First-principles data

r²SCAN+U gives PuLiRb<sub>2</sub>F<sub>6</sub> (Fm-3m, #225) a VBM offset between the two spin channels of 4.24 eV and a spin splitting between the conduction band edges of 0.96 eV.
r²SCAN+U gives CeIn2GaBr6 (P21/c) a VBM offset between the two spin channels of 0.33 eV and a spin splitting between the conduction band edges of 0.82 eV.